According to the study of doping limits (r²SCAN, against HSE06's band edges), Cu2CdSnSe3S (Cm) has a n-type doping limit below the conduction-band bottom of 0.05 eV and a p-type doping limit above the valence-band top of 0.13 eV.
At the the study of doping limits (r²SCAN, against HSE06's band edges) level, Ca9Sn3O2 (P-3m1, trigonal) shows a n-type doping limit below the conduction-band bottom of -0.28 eV and a p-type doping limit above the valence-band top of -0.42 eV.
According to the study of doping limits (r²SCAN, against HSE06's band edges), wurtzite-stannite Cu2CdSiSe4 has a n-type doping limit below the conduction-band bottom of 0.69 eV and a p-type doping limit above the valence-band top of 0.10 eV.
According to the study of doping limits (r²SCAN+rVV10, against HSE06's band edges), Ge2As2Te5 (P-3m1, trigonal) has a n-type doping limit below the conduction-band bottom of 0.65 eV and a p-type doping limit above the valence-band top of -0.01 eV.
At the the study of doping limits (r²SCAN, against HSE06's band edges) level, Al2GeTe (I-42d, tetragonal) shows a n-type doping limit below the conduction-band bottom of 0.28 eV, a p-type doping limit above the valence-band top of 0.21 eV and a higher doping limit of 0.28 eV.
According to the study of doping limits (r²SCAN+rVV10, against HSE06's band edges), AgZnInSe3 (Cm, monoclinic) has a n-type doping limit below the conduction-band bottom of 0.04 eV, a p-type doping limit above the valence-band top of 0.09 eV and a higher doping limit of 0.09 eV.
According to the study of doping limits (r²SCAN, against HSE06's band edges), ferroelectric LiNbO3 (R3c, rhombohedral) has a n-type doping limit below the conduction-band bottom of 0.476 eV and a p-type doping limit above the valence-band top of 2.12 eV.
According to the study of doping limits (r²SCAN+rVV10, against HSE06's band edges), chalcopyrite CuGaTe2 (I-42d, tetragonal) has a n-type doping limit below the conduction-band bottom of 0.765 eV and a p-type doping limit above the valence-band top of -0.41 eV.